Calculated properties

Compound; Symmetry; Method; Remark; Result
SrCa3Zn2; P4mm, No. 99; r2SCAN meta-GGA; -; "unscreened plasma energy of free electrons 4.12 eV; least unscreened plasma energy over polarisations 4.00 eV; lowest plasmon 9.56 eV; plasmonic quality −ε1/ε2 at 633 nm 1.7; sunlight absorbed by an opaque piece 30 %; daylight through a 10 nm film 56 %"
Al7AsSb6; I-4m2; DFT (PBEsol); -; bulk modulus 56 GPa
Cu2Ru3O8; C2/m; r2SCAN meta-GGA; -; bulk modulus 155 GPa
ZrHfCu; P4/nmm; MS-PBEl; -; computed band gap 0.00 eV
CsCaPuBr6; P-31c; r2SCAN+U; -; "sizes of spin moments (with spin-orbit coupling, Pu) 4.65 μB; net spin moment (with spin-orbit coupling) 4.86 μB per formula unit"
beryllium telluride (110) on a molybdenum diselenide (0001) substrate, fit 2; -; r2SCAN+rVV10; -; "work of separation 0.228 J/m²; shortest distance across 3.74 Å; interface dipole -0.137 eV"
AuInHfO5; P212121, No. 19; r2SCAN meta-GGA; -; computed least direct gap 2.22 eV
tin gallium tungsten oxide glass (Ga/(Sn+Ga+W) = 0.31, W/(Sn+Ga+W) = 0.17); -; r2SCAN+rVV10; a learned potential made the glass; "electronic dielectric constant 4.06; static dielectric constant 14.1"
C22H14N4O4; P-1, No. 2; r2SCAN+rVV10; -; "elastic constant (C11) 24.9 GPa; elastic constant (C12) 24.6 GPa; elastic constant (C13) 5.0 GPa; elastic constant (C22) 30.1 GPa; elastic constant (C23) 9.0 GPa; elastic constant (C33) 38.2 GPa"
Tl2CeCu2S4; C2/m; r2SCAN meta-GGA; -; "computed least direct gap 0.49 eV; computed band gap with spin-orbit coupling 0.30 eV"
La2MgZn5; Cmcm, No. 63; r2SCAN meta-GGA; -; "unscreened plasma energy of free electrons 2.70 eV; least unscreened plasma energy over polarisations 1.98 eV; lowest plasmon 11.90 eV; plasmonic quality −ε1/ε2 at 633 nm 0.18; sunlight absorbed by an opaque piece 36 %; daylight through a 10 nm film 24 %"
Be2Si8C9; P3m1, No. 156; HSE06 hybrid DFT; -; computed band gap 0.27 eV
apatite-type Ba5Mn3O12F; -; r2SCAN+U; -; "shear modulus 26.9 GPa; Young's modulus 71.2 GPa; Poisson ratio 0.32; density 4.81 g/cm³; hydrostatic bulk modulus 65.9 GPa; universal anisotropy index 0.05"
β-Al0.5Ga1.5O3/β-Al0.75In0.5Ga0.75O3 heterojunction, pseudomorphic on β-Ga2O3(010); -; a dielectric-dependent hybrid + SOC; this method failed a lab check: barrier for holes; hole barrier from the first layer into the second 0.025 eV
BiAsO3; P21/c, No. 14; r2SCAN meta-GGA; -; "mean phonon frequency (Bi) 95 cm-1; mean phonon frequency (As) 244 cm-1; mean phonon frequency (O) 392 cm-1"
C12H8Cl2MnN4; P21/c; r2SCAN+rVV10; -; "energy above hull 274 meV/atom; cohesive energy 5.15 eV/atom; density 1.79 g/cm³"